- SrAu3Ge (No. 129), (100) surface, SrAuGe-terminated, with 2 Au beneath and, on the other side, terminated by 2 Au, with SrAuGe beneath: r2SCAN meta-GGA mean surface energy 0.72 J/m², mean tensile surface stress averaged over directions 0.9 N/m
- LiZnP (No. 216): HSE06 hybrid DFT electronic permittivity 8.32, refractive index 2.89, birefringence 0.000, reflectance below the gap 0.235, electronic polarisability 7.86 Å³ per formula unit
- Ba4PtAg3 (No. 25): r2SCAN meta-GGA nearest neighbours (Ag–Ag) 2.92 Å, nearest neighbours (Pt–Ag) 2.97 Å, nearest neighbours (Ba–Pt) 3.29 Å, nearest neighbours (Ba–Ag) 3.35 Å
- YMgPd5Si2 (No. 123): r2SCAN meta-GGA mean Bader charge (Y) 1.74 e, mean Bader charge (Mg) 1.64 e, mean Bader charge (Pd) -0.83 e, mean Bader charge (Si) 0.39 e